First-principles data

[r²SCAN] Ba5OS4 [I4]: unit cell volume = 620.2 Å³, number of atoms in the cell = 20
[DFT-LDA] GaIn2NaF6 [#225]: volume of the unit cell (40 atoms) = 552.8 Å³
[HSE] GaHg2CsTe4 [#23]: conventional cell volume = 658.2 Å³, number of atoms in the cell = 16
[r²SCAN] CuLiP2O6 [#15]: conventional cell volume = 439.2 Å³, number of formula units Z = 4, volume per atom = 10.98 Å³
[SevenNet-0+D3(BJ) (machine-learned potential)] AlInCs2Br2Cl4 [#139]: unit cell volume = 648.1 Å³, number of atoms in the cell = 20, volume per atom = 32.41 Å³
[r²SCAN] SnAlTi6 [#11]: unit-cell volume = 278.2 Å³, number of atoms in the cell = 16
[LDA+SOC] InCuIrZr [#216]: volume of the unit cell = 260.8 Å³, number of formula units Z = 4
[r²SCAN] AuSb8 [#2]: unit cell volume (9 atoms) = 265.7 Å³, volume per atom = 29.52 Å³
[r²SCAN+rVV10] Sb3Te2Se2 [#12]: unit cell volume = 427.6 Å³, number of atoms in the cell = 14
[BEEF-vdW] Ba4SO3 [#215]: unit cell volume (Z = 1) = 243.0 Å³
[GFN1-xTB (tight binding)] Al2Ga4As5Sb [#156]: unit cell volume = 286.5 Å³, number of atoms in the cell = 12
[MACE-MPA-0 (machine-learned potential)] Y2Si3Al3 [#47]: volume of the unit cell = 147.2 Å³, number of formula units Z = 1
[r²SCAN+rVV10] BeIrSr2 [#160]: cell volume V (hexagonal axes) = 342.8 Å³, number of formula units Z = 3
[r²SCAN] Ag3BrF5 [C2/m]: unit-cell volume = 594.4 Å³, number of formula units Z = 4, volume per atom = 16.51 Å³
[HSE12s] Ga5NiLu [#123]: unit cell volume = 118.3 Å³, number of atoms in the cell = 7
[HSE] TaAg6Sb [P4/mmm] (remark: doubtful: it relaxed to a cell whose proportions differ from the given one's by over 8%): volume of the unit cell = 147.7 Å³, number of formula units Z = 1
[PET-OMat-S (machine-learned potential)] Al2Pt [#139]: volume of the conventional unit cell (Z = 2) = 91.90 Å³, volume per atom = 15.32 Å³
[rev-vdW-DF2] lillianite Bi2Pb3S6: conventional cell volume (44 atoms) = 1147 Å³
[r²SCAN] B1 AlN: unit-cell volume = 65.63 Å³, number of atoms in the cell = 8
[GGA-PBEsol] Ni2YB2 [#70]: unit cell volume (40 atoms) = 481.3 Å³
[r²SCAN] MgGaSn4 [P21/c]: unit cell volume (12 atoms) = 303.2 Å³, volume per atom = 25.27 Å³
[r²SCAN+rVV10] θ-Al2O3: cell volume V = 186.0 Å³, number of atoms in the cell = 20
[r²SCAN+rVV10] WIrAu2Se6 [#6]: unit cell volume (Z = 2) = 463.4 Å³
[WC] CuAu-ordered GaInSb2 [#115]: unit-cell volume = 128.5 Å³, number of formula units Z = 1, volume per atom = 32.13 Å³
[GGA-PBE] ZrHfO4 [#50]: unit-cell volume = 136.6 Å³, number of atoms in the cell = 12
[r²SCAN] Au3Tm [#59]: unit cell volume = 153.4 Å³, number of atoms in the cell = 8
[r²SCAN] SnIn4 [#125]: volume of the conventional unit cell = 278.7 Å³, number of formula units Z = 2
[r²SCAN] Sr2PdS3 [Immm]: unit-cell volume = 288.5 Å³, number of atoms in the cell = 12, volume per atom = 24.04 Å³
[r²SCAN+rVV10] CaSr2F6 [#164]: unit cell volume = 135.5 Å³, number of formula units Z = 1
[r²SCAN] TaIrSr2O6 [#12]: unit cell volume (20 atoms) = 252.6 Å³
[PET-OMat-S+D3(BJ) (machine-learned potential)] Bi4S3Te3 [#8]: volume of the unit cell (20 atoms) = 587.3 Å³, volume per atom = 29.36 Å³
[r²SCAN] SnAuLi [#194]: unit cell volume = 116.5 Å³, number of formula units Z = 2